First-principles data

Task: estimate the HSE06 hybrid DFT result for YSi2 (P6/mmm).
Answer: E_form -0.5 eV per atom